First-principles data

Na8CaIn6TiS16 in P2/m | HSE06 | total magnetic moment per atom 0.00 μB per atom
TiTaV2Ge2 in P4mm | r2SCAN | total magnetic moment per atom 0.00 μB per atom
Tb5Ag2Bi in I4/mcm | r2SCAN (remark: 4f moments left out) | total magnetic moment per atom 0.00 μB per atom
Li2PbUCl8 in P-1 | r²SCAN+U | total magnetic moment per atom 0.17 μB per atom
ScFeGe in I4/mmm, (001) face, t_film = 12.5 Å | PBEsol (remark: doubtful) | total magnetic moment per atom 0.06 μB per atom
RaSnWO6 in P41 | r2SCAN | total magnetic moment per atom 0.00 μB per atom
Na2LaCeSe4 in P2/m | r²SCAN+rVV10 | total magnetic moment per atom 0.00 μB per atom
Gd2B3C2 in Cmmm, +1.5% [001] uniaxial strain, lateral dimensions fixed | HSE06 | total magnetic moment per atom 2.06 μB per atom
BaMnP2S8 in P-3, (10-10) surface, 10.0 Å film | r2SCAN | total magnetic moment per atom 0.25 μB per atom
V2Co3Ga in Cmmm | r2SCAN | total magnetic moment per atom 0.00 μB per atom
CuNpO2(TeO3)2 in P-1 | r²SCAN+rVV10 | total magnetic moment per atom 0.00 μB per atom
UIrGe in Pnma | r2SCAN | total magnetic moment per atom 0.00 μB per atom